Simulation summary

Ag1 Ni4 Zr1 [F-43m, No. 216]; r²SCAN; volume of the unit cell (24 atoms) 311.8 Å³; volume per atom 12.99 Å³
Ag1 Cd1 Se2 Tl1 [I-4m2, No. 119]; r2SCAN+rVV10; volume of the unit cell (Z = 2) 253.6 Å³; volume per atom 25.36 Å³
H1 S1 [P63mc, No. 186]; rev-vdW-DF2; unit cell volume 52.62 Å³; number of formula units Z 2
Eu7 Si4 Ta1 [Pmn21, No. 31]; PBE+U; cell volume 691.4 Å³; number of atoms in the cell 24; volume per atom 28.81 Å³
Al1 As2 Ga3 P2 [Fmm2, No. 42]; MS2; conventional cell volume 696.7 Å³; number of formula units Z 4
Co1 Cu2 Ni2 [P-3m1, No. 164]; MACE-MPA-0 (machine-learned potential); unit cell volume (Z = 1) 56.79 Å³; volume per atom 11.36 Å³
Ba2 Co3 Cu2 Ir1 [Pm, No. 6]; r²SCAN; volume of the unit cell (8 atoms) 168.1 Å³
Ba2 Sc1 Sr1 [P4mm, No. 99]; r²SCAN; volume of the conventional unit cell 198.4 Å³; number of formula units Z 1
Br2 Cl1 K3 [P-6m2, No. 187]; PET-OMat-S (machine-learned potential); cell volume 216.5 Å³; number of formula units Z 1
Bi1 O1 Sb1 Sr4 [I4mm, No. 107]; LDA; volume of the unit cell (Z = 2) 409.7 Å³; volume per atom 29.27 Å³
Fe1 I1 Mn1 Se2 [C2/m, No. 12]; r2SCAN+rVV10; unit cell volume (Z = 4) 519.0 Å³
VNO5 [P4/nmm]; r2SCAN+D3(BJ); unit cell volume (14 atoms) 143.0 Å³
nickel(II) nitrate [P-1, No. 2]; r2SCAN+U+rVV10; unit-cell volume 424.8 Å³; number of atoms in the cell 36
O6 Ru1 Sn1 Sr2 [I4/m, No. 87]; SevenNet-0 (machine-learned potential); cell volume V 265.5 Å³; number of formula units Z 2
S1 Se1 Sn1 [Imma, No. 74]; PBEsol; unit cell volume (24 atoms) 594.6 Å³
3R-molybdenum diselenide; PBE+D3(BJ); unit cell volume (hexagonal axes) 177.3 Å³; number of formula units Z 3